GaSb; GGA-PBEsol; average linear thermal expansion coefficient at 300 K 6.401 ppm/°C; Grüneisen parameter at 300 K 0.723; Cp at 300 K 47.78 J/(mol K); entropy at 298.15 K 77.44 J/(mol K) [measured: linear thermal expansion coefficient 6.9 10⁻⁶/K (zincblende, 300 K), Grüneisen parameter 0.75 (high-temperature value, thermal expansion), heat capacity 48 J/(mol K), standard entropy 75 J/(mol K) (zincblende, 298 K)]
AlB2-type B2V in P6/mmm; PET-OMAD-S (machine-learned potential); average linear thermal expansion coefficient at 300 K 5.233 ppm/°C; Grüneisen parameter at 300 K 1.345; Cp at 300 K 45.51 J/(mol K); entropy at 298.15 K 31.98 J/(mol K) [measured: linear thermal expansion coefficient 7.6 10⁻⁶/K, heat capacity 46.98 J/(mol K) (AlB2 type), standard entropy 7.2 cal/(mol K) (298 K)]